First-principles data

Crystal; Method; Remark; Valence band discontinuity ΔEv (positive if higher in the film) [eV]; Conduction band discontinuity ΔEc (positive if higher in the film) [eV]
P42/mnm CoF2(101) on P-3m1 CaMg2Bi2(0001), fit 2; r²SCAN+rVV10 with HSE06 band edges; -; -3.63; 0.771
Cm ScAl₃N₄ (010) [wurtzite (11-20)] on top of P6₃/mmc Al₅C₃N (0001); r²SCAN+rVV10 with HSE06 band edges; -; -1.11; 1.62
P63/mmc MoSe2(0001) on F-43m InP(110); r²SCAN+rVV10 with HSE06 band edges; -; 0.10; 0.12
P-3m1 Mg3Nb6O11(01-12) on Pm-3m CsAu(110); r²SCAN+rVV10 with HSE06 band edges; -; 0.50; 0.61
F-43m cadmium telluride (111)B on top of P-3m1 CaMg₂Sb₂ (0001); r²SCAN+rVV10 with HSE06 band edges; -; -0.703; -0.586
P3221 SiO2(10-10) on P-3m1 Tm2O2S(01-11); r²SCAN+rVV10 with HSE06 band edges; 4f levels left out; -2.39; 1.34
I-42d AgInSe2(110) on F-43m BAs(110); r²SCAN+rVV10 with HSE06 band edges; -; -0.56; -1.43
F-43m gallium antimonide (100) on top of Fm-3m magnesium selenide (100); r²SCAN+rVV10 with HSE06 band edges; -; 1.91; -0.01